Computed values

Crystal & Theory & VBO (film − the substrate) [eV] & CBO (film − the substrate) [eV] \\
\hline
Lu$_{2}$O$_{3}$(110) [Ia$\bar{3}$]/Ga$_{7}$Te$_{10}$(01$\bar{1}$2) [R32] heterointerface & r2SCAN+rVV10 with HSE06 band edges & -2.29 & 1.94 \\
Si$_{2}$N$_{2}$O(110) [Cmc2$_{1}$]/Ca$_{3}$BiN(110) [Pm$\bar{3}$m] heterointerface & r2SCAN+rVV10 with HSE06 band edges & -3.94 & 2.00 \\
ZnGa$_{2}$O$_{4}$(100) [Fd$\bar{3}$m]/Si(100) [Fd$\bar{3}$m] heterointerface & r2SCAN+rVV10 with HSE06 band edges & -3.35 & -0.05 \\
F-43m NbRuSb(110) on F-43m TaRuSb(110) & r2SCAN+rVV10 with HSE06 band edges & -0.0159 & -0.270 \\